Computed values

crystal & symmetry & method & result & measured \\
\hline
poitevinite (CuSO4·H2O) & - & r2SCAN and HSE06 & static dielectric constant κ 6.0 & static permittivity 7 \\
In3Au4Sb3Bi2 & Cm & r2SCAN meta-GGA & electronic density of states near the Fermi level (within about 0.4 eV) 0.344 states/eV per atom & - \\